formula	symmetry	functional	result
CaScCu2Ge2	P-3m1, No. 164	GGA-PBEsol	volume of the unit cell (Z = 1) 107.0 Å³
K3Bi5Cu2S10	Pnnm, No. 58	r²SCAN+rVV10	volume of the unit cell 1003 Å³; number of atoms in the cell 40
Ag3Ni3Sn2	P-6m2, No. 187	r²SCAN	volume of the unit cell (8 atoms) 125.5 Å³
ordered Cd0.75Hg0.25S0.75Se0.25	R3m, No. 160	GGA-PBEsol	volume of the unit cell (hexagonal axes) 616.4 Å³; number of atoms in the cell 24
VFeCuB6	P6_3/mmc, No. 194	r²SCAN	volume of the unit cell (18 atoms) 144.7 Å³; volume per atom 8.040 Å³
Pb4SO3	P-43m, No. 215	r²SCAN	volume of the unit cell 197.5 Å³; number of atoms in the cell 8
NaLiO	P6_3/mmc, No. 194	r²SCAN	volume of the unit cell 61.92 Å³; number of atoms in the cell 6
NaCu4Cd2ZnGa4	P4/mbm, No. 127	r²SCAN	volume of the unit cell (Z = 2) 379.0 Å³; volume per atom 15.79 Å³
Pt2AgHg2	R-3m	GGA-PBEsol	volume of the unit cell (hexagonal axes, Z = 3) 264.8 Å³; volume per atom 17.65 Å³
Al4Se3S	Cm	HSE06+D3(BJ)	volume of the unit cell 368.6 Å³; number of atoms in the cell 16
Ca3Cd2As4	C2/m	GGA-PBEsol	volume of the unit cell 418.6 Å³; number of atoms in the cell 18
HfMnZn2	Pmm2, No. 25	r²SCAN	volume of the unit cell (Z = 3) 188.2 Å³